DFT results

At the DFT (r2SCAN) level, niobium tin germanide (Nb₈Sn₂Ge) (C2/m, No. 12) shows an energy above hull of 112 meV/atom, a cohesive energy of 5.81 eV/atom, a states at Fermi level of 0.66 per eV per atom, an unenhanced Sommerfeld coefficient of 17.1 mJ/(mol K²), a density of 8.66 g/cm³ and a formation energy with spin-orbit coupling of -0.193 eV/atom.

According to DFT (r2SCAN), the Zr-Ni-Cu compound Zr₂NiCu (Pm, No. 6) has an energy above hull of 32 meV/atom, a cohesive energy of 5.26 eV/atom, a states at Fermi level of 0.82 per eV per atom, an unenhanced Sommerfeld coefficient of 7.72 mJ/(mol K²) and a density of 7.43 g/cm³.

At the DFT (r2SCAN) level, the Mg-Pd-Ag compound Mg₅PdAg₄ (P4/mmm, No. 123) shows an energy above hull of 1 meV/atom, a cohesive energy of 2.73 eV/atom, a states at Fermi level of 0.30 per eV per atom, an unenhanced Sommerfeld coefficient of 7.2 mJ/(mol K²) and a density of 6.23 g/cm³.

At the PBEsol+DMFT level, thallium nickel tin telluride (Tl₂NiSnTe₄) (I4̄2m, No. 121) shows an electronic heat capacity coefficient γ of 38.296 mJ/(mol K²).

At the DFT (r2SCAN) level, the Y-Ir-Al compound Y₂IrAl (P2₁/m, No. 11) shows an energy above hull of 85 meV/atom, a cohesive energy of 5.47 eV/atom, a states at Fermi level of 0.71 per eV per atom, an unenhanced Sommerfeld coefficient of 6.64 mJ/(mol K²), a density of 7.02 g/cm³ and a formation energy with spin-orbit coupling of -0.722 eV/atom.

At the DFT (r2SCAN) level, CaLaPTe (R3m, No. 160) shows a lowest optical phonon at the zone centre (negative if imaginary) of 93.01 cm⁻¹, a mean linear thermal expansion coefficient at 300 K of 11.39 10⁻⁶/K, a thermal expansion coefficient across the c axis at 300 K of 11.02 10⁻⁶/K, a thermal expansion coefficient along the c axis at 300 K of 12.15 10⁻⁶/K, a mean Grüneisen parameter at 300 K of 1.397 and a heat capacity at constant pressure at 300 K of 96.52 J/(mol K).

At the r2SCAN+rVV10 level, amorphous Zn69In24W7 oxide (remark: a learned potential made the glass) shows a vibrational entropy at 300 K of 2.81 k_B per atom and a zero-point energy of 59.7 meV/atom.

According to r2SCAN+rVV10, palladium tin selenide (PdSnSe₃) (C2/m, No. 12) has a vibrational entropy (50 K) of 32.0 J/(mol K), a vibrational entropy (100 K) of 78.0 J/(mol K), a vibrational entropy (200 K) of 147.0 J/(mol K), a vibrational entropy (298 K) of 193.0 J/(mol K), a vibrational entropy (600 K) of 278.0 J/(mol K) and a vibrational entropy (1000 K) of 341.0 J/(mol K).

According to PBEsol+DMFT, Co2Cu5Al (R-3m) (+1.5% uniaxial strain along [0001]) has an electronic heat capacity coefficient γ of 70.760 mJ/(mol K²).

According to PBEsol+DMFT, CrAl (Fd-3m) has an electronic heat capacity coefficient γ of 0.856 mJ/(mol K²).

According to PBEsol+DMFT, the Ni-Co compound Ni₅Co₆ (C2/m, No. 12) has an electronic heat capacity coefficient γ of 194.3 mJ/(mol K²).

According to DFT (r2SCAN), potassium europium iridium hydride (KEuIrH₆) (F4̄3m, No. 216) has a vibrational entropy (50 K) of 21.6 J/(mol K), a vibrational entropy (100 K) of 56.7 J/(mol K), a vibrational entropy (200 K) of 107.1 J/(mol K), a vibrational entropy (298 K) of 146.7 J/(mol K), a vibrational entropy (600 K) of 242.1 J/(mol K) and a vibrational entropy (1000 K) of 333.0 J/(mol K).